- RuSF in P3m1: r2SCAN+SOC (remark: another spin order may be lower) total spin moment 0.85 μB/formula unit